Calculated properties

| crystal | space group | functional | result |
|---|---|---|---|
| Zr6MoRh intermetallic | I4/mmm | r2SCAN+D3(BJ)-ATM | conventional cell volume (Z = 2) 324.7 Å³ |
| In6P5As | C222 | PBEsol | cell volume V (Z = 2) 618.9 Å³ |